scandium oxide in R-3 was studied in r2SCAN, where its magnetic moment per formula unit equals 0.00 μB.
As$_2$SeS$_2$ in Cmc2$_1$ was studied in vdW-DF3-opt2, where its magnetic moment per formula unit equals 0.00 μB.
Within r2SCAN, PbTe$_2$ in I4/mcm is found to have a magnetic moment per formula unit of 0.00 μB.
Within r2SCAN, Li$_4$MgP$_2$ in Pmm2 is found to have a magnetic moment per formula unit of 0.00 μB.
Within r2SCAN, Ti$_5$Ta$_2$FeCo$_2$ in P4/mbm is found to have a magnetic moment per formula unit of 0.34 μB.
Within r2SCAN, HfMn$_2$Zn$_3$ in P4/mmm is found to have a magnetic moment per formula unit of 0.00 μB.
Within r2SCANh, CaMgTe$_2$ in R-3m is found to have a magnetic moment per formula unit of 0.00 μB.
PaUO4Cl2 in Cm was studied in r2SCAN+rVV10, where its magnetic moment per formula unit equals 0.00 μB.
Within PBE+U, VNbO$_4$ in Cmmm (remark: other calculations of this phase find no net moment) is found to have a magnetic moment per formula unit of 1.91 μB.
Within PBEsol+U, V$_2$AgO$_6$ in P-1 (remark: other calculations of this phase find no net moment) is found to have a magnetic moment per formula unit of 1.00 μB.
W$_2$MnS$_4$Se$_2$ in P3m1 was studied in r2SCAN (remark: not the ground state), where its magnetic moment per formula unit equals 2.99 μB.
LuSiO$_2$N in C2/c was studied in r2SCAN, where its magnetic moment per formula unit equals 0.00 μB.
Tl$_2$MnGeTe$_4$ in I-42m was studied in rSCAN, where its magnetic moment per formula unit equals 0.00 μB.
BaCrWO$_6$ in C2 was studied in r2SCAN+U, where its magnetic moment per formula unit equals 2.00 μB.
Within r2SCAN, KNaMoO$_4$ in P1 is found to have a magnetic moment per formula unit of 0.00 μB.
Ca$_2$Zr$_7$O$_{16}$ in R-3 was studied in r2SCAN, where its magnetic moment per formula unit equals 0.00 μB.
Within r2SCAN+U, Rb$_2$PuSi$_3$O$_9$ in P6$_3$/m is found to have a magnetic moment per formula unit of 4.00 μB.
Within r2SCAN+D4, (SCl$_3$)$_2$(S$_2$O$_7$) in C2 is found to have a magnetic moment per formula unit of 0.00 μB.
Cs$_3$Pu$_4$Br$_{12}$ in Immm was studied in r2SCAN+rVV10, where its magnetic moment per formula unit equals 23.00 μB.
Within r2SCAN+rVV10, Rb$_2$LiTl$_2$Cl$_5$ in P4/m is found to have a magnetic moment per formula unit of 0.00 μB.
BaCuTe2 in P4/nmm was studied in r2SCAN+rVV10, where its magnetic moment per formula unit equals 0.00 μB.
CsSc$_3$Te$_4$ in P-3m1 was studied in PBEsol, where its magnetic moment per formula unit equals 0.00 μB.
Within r2SCAN+rVV10, In$_2$AlAsP$_2$ in P6$_3$mc is found to have a magnetic moment per formula unit of 0.00 μB.
Co$_3$SiGe$_2$ in P-3m1 was studied in PBEsol+SOC (remark: another spin order may be lower), where its magnetic moment per formula unit equals 1.86 μB.
Within r2SCAN+U+rVV10, NiTeO$_4$ in P2$_1$/c is found to have a magnetic moment per formula unit of 0.00 μB.
TaNb3Co8 in R3m was studied in LDA, where its magnetic moment per formula unit equals 0.08 μB.
Within r2SCAN, Si7B5C7 in Cm is found to have a magnetic moment per formula unit of 0.00 μB.
CrVO4-type indium phosphate was studied in HSE06, where its magnetic moment per formula unit equals 0.00 μB.
Within r2SCAN, VRe$_4$B$_3$ in I4/mcm is found to have a magnetic moment per formula unit of 0.00 μB.
Within r2SCAN+U, bismuth ferrite in Cm is found to have a magnetic moment per formula unit of 0.00 μB.
Within r2SCAN, Ca$_2$Y$_3$N$_4$ in R-3m is found to have a magnetic moment per formula unit of 0.00 μB.
Within r2SCAN, YNi$_3$Ru$_3$P$_4$ in P-6m2 is found to have a magnetic moment per formula unit of 0.00 μB.